Computed values

cubic Co3O4
functional: r2SCAN+U
density: 6.05 g/cm³
experimental value: density 6.07 g/cm³ (spinel)

CsPbBr3 [R-3c], +3% biaxial strain in the (0001) plane, other dimensions held
functional: GGA-PBEsol
remark: without LO-TO splitting
top optical phonon: 144 cm-1

monoclinic AuSbO3 [#12], C substituting for O, Wyckoff position 8j (0.13, 0.19, 0.33), chemical potentials set by the decomposition products
functional: r2SCAN with HSE06 band edges
remark: further charges may be stable; The perfect crystal gains by a distortion that a defect or a carrier set off in another calculation, so it is probably unstable at 0 K, and these numbers are for the undistorted form
formation energy with Fermi level at valence band top (charge 0): 8.71 eV
formation energy with Fermi level at valence band top (charge -1): 8.87 eV

monoclinic Li2Mn3SbO8 [#12]
functional: r2SCAN+U
energy of formation: -2.02 eV/atom

cubic AgTi4Te8 [#216]
functional: HSE
sizes of the largest moments within atomic spheres (Ti): 0.73 μB

trigonal BaYPd2P2 [#164]
functional: r²SCAN
field gradient Vzz (Ba): -11.3 ×10²¹ V/m²
field gradient's asymmetry (Ba): 0.00
quadrupole coupling size (Ba): 64.5 MHz
highest NQR line (Ba): 32.2 MHz
field gradient Vzz (Y): -0.18 ×10²¹ V/m²
field gradient's asymmetry (Y): 0.00

triclinic ZnSi2Bi2 [#1]
functional: r2SCAN+rVV10
density: 7.12 g/cm³
energy above competing phases: 72 meV/atom
cohesive energy: 3.21 eV/atom
states at Fermi level: 0.16 per eV per atom

NaZnZr2F11 [C2/m], holes
functional: HSE06 + spin-orbit coupling
Seebeck coefficient at 600 K (doping 1e+18 per cm³): 770 μV/K
Seebeck coefficient at 600 K (doping 1e+19 per cm³): 571 μV/K
Seebeck coefficient at 600 K (doping 1e+20 per cm³): 373 μV/K
Seebeck coefficient at 600 K (doping 1e+21 per cm³): 174 μV/K